DFT results

RuScSr₂O₆ in Fm3̄m was studied in HSE (remark: not the ground state), where its unit-cell volume (Z = 4) equals 505.2 Å³.
Within PET-OMat-S (machine-learned potential), Ni₂ScSi₂ in I4/mmm is found to have a unit cell volume (10 atoms) of 139.2 Å³.
Ni₇B₃ in P6₃mc was studied in r²SCAN, where its cell volume V equals 178.8 Å³ and its number of formula units Z equals 2.
Within r2SCAN+rVV10, ZnCd₂CaTe₄ in I4̄ is found to have a unit-cell volume (Z = 2) of 559.7 Å³ and a volume per atom of 34.98 Å³.
Within r²SCAN, Sn₂Rh₂Ba in P4/nmm is found to have a volume of the unit cell of 233.3 Å³ and a number of atoms in the cell of 10.
Within r²SCAN, Si₅GeSn₄ in R3m is found to have a volume of the unit cell (hexagonal axes) of 778.8 Å³ and a number of formula units Z of 3.
Within MS-PBEl, Ga₄NP₂Sb in P3m1 is found to have a unit-cell volume of 161.6 Å³ and a number of atoms in the cell of 8.
Sr₃AsSb in Pmmn was studied in GGA-PBEsol, where its cell volume V (Z = 2) equals 343.8 Å³ and its volume per atom equals 34.38 Å³.
Within r²SCAN, Ni₂FeMnB₄ in Pmm2 is found to have a unit cell volume (Z = 1) of 64.72 Å³.
Within r²SCAN, VSr₅Sb₄ in C2 is found to have a volume of the conventional unit cell of 4030 Å³ and a number of atoms in the cell of 120.
ThAl₈Y₇O₂₄ in Pm was studied in r²SCAN, where its volume of the unit cell equals 411.6 Å³ and its number of formula units Z equals 1.
Within DFT-LDA, AlRbS₂ in P4₂/m is found to have a conventional cell volume of 274.9 Å³ and a number of atoms in the cell of 8.
Zn₂SeO₃ in Pn3̄m was studied in GGA-PBEsol, where its unit cell volume (Z = 2) equals 147.2 Å³.
Mg₄RbP₃ in P4/mmm was studied in GGA-PBEsol, where its volume of the conventional unit cell equals 191.2 Å³ and its number of formula units Z equals 1.
Within r²SCAN, Ni₂DySb₂ in P4/nmm is found to have a cell volume (10 atoms) of 191.1 Å³ and a volume per atom of 19.11 Å³.
Within r2SCAN+rVV10, SnAlSe in R3̄m is found to have a conventional cell volume (hexagonal axes) of 505.6 Å³ and a number of atoms in the cell of 18.
Within r2SCAN0, C15 GdFe2 in Fd-3m is found to have a volume of the conventional unit cell (Z = 8) of 440.2 Å³.
ErAu in Pm-3m was studied in OFR2, where its volume of the unit cell (Z = 1) equals 43.30 Å³.
Within AM05, Ti5Ru3 in P4/mmm is found to have a unit-cell volume of 116.3 Å³, a number of atoms in the cell of 8 and a volume per atom of 14.54 Å³.
Within rVV10, CaS₂C₂O₆F₆ in R3̄ is found to have a unit cell volume (hexagonal axes, Z = 3) of 762.8 Å³.
NaCa3CeV3O13 in P-1 was studied in r2SCAN+U, where its unit cell volume equals 562.8 Å³ and its number of formula units Z equals 2.
Within PET-OMAD-S (machine-learned potential), Hf₂Zr₂C₃N in I4/mmm is found to have a unit cell volume (16 atoms) of 195.9 Å³ and a volume per atom of 12.25 Å³.
HfTi3Nb2 in C2/m was studied in r²SCAN, where its unit cell volume equals 442.8 Å³ and its number of atoms in the cell equals 24.
Within GGA-PBE, Cr3C2 in Pnma is found to have a volume of the conventional unit cell of 175.0 Å³ and a number of atoms in the cell of 20.
GaRh₂CaGe in I4mm was studied in DFT-LDA, where its volume of the conventional unit cell (10 atoms) equals 172.8 Å³ and its volume per atom equals 17.28 Å³.
Within PET-MAD-S 1.6 (machine-learned potential), Ag₂KPS₄ in I4̄2m is found to have a cell volume of 362.4 Å³ and a number of atoms in the cell of 16.
Cd₄MgSe₅ in I4̄m2 was studied in PET-OMat-S (machine-learned potential), where its unit cell volume equals 585.6 Å³ and its number of formula units Z equals 2.
C₈H₉BrN₂O₃ in P1̄ was studied in rVV10, where its cell volume equals 482.0 Å³ and its number of atoms in the cell equals 46.
Ca2SiSe4 in Pnma was studied in r²SCAN, where its volume of the conventional unit cell equals 794.6 Å³, its number of formula units Z equals 4 and its volume per atom equals 28.38 Å³.
V₃Hf₂Si in P6₃/mmc was studied in GGA-PBE, where its unit-cell volume equals 193.8 Å³ and its number of formula units Z equals 2.
AlMg₂BiSe₅ in P3m1 was studied in r²SCAN, where its volume of the unit cell (9 atoms) equals 224.0 Å³.
Within SevenNet-l3i5 (machine-learned potential), Y3Cu2Al in P4/mmm is found to have a cell volume V of 131.4 Å³ and a number of atoms in the cell of 6.